| formula | space group | case | method | remark | result |
|---|---|---|---|---|---|
| tetragonal LaOBr(001)/cubic Cu₃NbSe₄(100) interface | - | - | r²SCAN+rVV10 with HSE06 band edges | - | valence band offset ΔE_v (positive if lower in Cu₃NbSe₄) -2.26 eV; conduction band offset ΔE_c (positive if lower in Cu₃NbSe₄) 0.621 eV |
| Co2 Hf2 Sn1 | No. 65 | - | r²SCAN + spin-orbit coupling | - | Co orbital moment for magnetization along the a axis 0.060 Bohr magnetons |
| Ag1 C2 Na1 O6 | No. 148 | - | DFT (r2SCAN) | - | magnetization 0.21 T |
| C2H9GaN2 | Cc | - | r²SCAN+rVV10 | - | average atomic basin volume of nitrogen from Bader analysis 11.4 Å^3; average atomic basin volume of hydrogen from Bader analysis 7.7 Å^3; average atomic basin volume of gallium from Bader analysis 13.8 Å^3; average atomic basin volume of carbon from Bader analysis 9.3 Å^3 |
| B2 Cu1 Hf2 | No. 65 | - | DFT (r2SCAN) | - | calculated E_g^SOC 0.00 eV |
| Pd6Cu2Au | Fmmm | - | DFT (r2SCAN) | - | absorptive part ε_2 of the interband dielectric function averaged from 800 to 2500 nm 40 |
| C4 Hf1 Nb2 U1 | No. 160 | neutral C vacancy, C-rich | DFT (r2SCAN) | - | energy of formation 0.11 eV |
| Nb6 Si1 | No. 194 | - | DFT (r2SCAN) | - | calculated band gap 0.00 eV |
| Sn1 Ti3 | No. 223 | - | DFT (r2SCAN) | - | reflectivity for light of wavelength 450 nm 51 %; reflectivity for light of wavelength 550 nm 54 %; reflectivity for light of wavelength 633 nm 54 %; reflectivity for light of wavelength 650 nm 54 % |
| (001) Li4 N6 Si2 Sr3 surface | No. 12 | terminated by half a layer of Sr, with 2 Li beneath, from the bulk band edges | hybrid DFT (HSE06) | - | surface EA -0.82 eV |
| Cd1 Hg2 Se2 Te1 | No. 36 | - | r²SCAN+rVV10 | - | formation enthalpy -0.34 eV/atom |
| SnGe2Si5 | P-42m | -1% uniaxial strain along [001] | LAK | - | elastic strain energy 0.851 meV per atom; longitudinal stress in uniaxial tension (+) or compression (−) -1.152 GPa |
| Y7RhPd40Sn8 | I4/mmm | - | DFT (r2SCAN) | - | net spin moment 0.00 μ_B/atom |
| Cu2 Mg1 O4 | No. 74 | - | DFT (r2SCAN) | - | Fermi-level density of states 0.33 per eV per atom |
| Rb2UB2O7 | C2/c | - | DFT (r2SCAN) | - | E_hull 0.0 meV per atom; atomisation energy per atom 6.06 eV/atom; mass per unit volume 4.70 g/cm3; ΔH_f (incl. SOC) -2.808 eV/atom |
| In1 S6 Y3 | No. 36 | - | DFT (r2SCAN) | - | electron effective mass along the c axis 0.66 m₀; electron mass parallel to the b-axis 1.1 m₀; effective electron mass in the a direction 2.1 m₀ |
| Fe1 Ge2 Li1 O6 | No. 15 | - | r²SCAN+U | - | gravimetric heat capacity at constant volume (298 K) 0.596 kJ/(kg K) |
| Fe2 Mn1 Ni4 Pd1 | No. 123 | - | SevenNet-0 (machine-learned potential) | - | frequency of the lowest Γ-point optical mode (negative values denote imaginary frequencies) 94.43 cm^-1 |
| Al1 Ru2 W1 | No. 123 | - | DFT (r2SCAN) | - | compression modulus 273 GPa |
| Pt2 Se3 Te1 | No. 12 | - | r²SCAN + spin-orbit coupling | - | VB spin splitting 0.00 meV; valence-band spin-splitting coefficient α 0.00 eV Å; conduction-band spin splitting 0.00 meV; spin-splitting coefficient α for conduction electrons 0.00 eV Å |
| Cs1 Hg2 Li2 Rb1 Te4 | No. 35 | - | DFT (r2SCAN) | doubtful | electron band mass 0.41 m₀ |
| Ba1 O4 Sr1 | No. 12 | at 12 GPa | DFT-PBEsol | - | a 6.418 angstrom; b-axis length 5.003 angstrom; lattice parameter c 5.003 angstrom; mass per unit volume 5.974 g/cm3; avg. NN distance r_NN 1.804 angstrom; shortest Ba–neighbor distance in the first coordination shell 2.477 angstrom |
| O6 W2 Zn1 | No. 9 | - | r²SCAN+U | - | N_v at room temperature 4.2e+20 cm⁻³; separation of the two highest valence bands in the VBM spin channel 0.00 eV; separation of the valence-band edges of the two spin channels 0.01 eV |
| Ge2 O8 Sr3 Zn1 | No. 164 | - | DFT (r2SCAN) | - | dE_g/dP 36.1 meV/GPa; calculated dE_g/d ln V -3.71 eV; calculated volume deformation potential of the minimum direct band gap -5.35 eV; bulk modulus 103 GPa |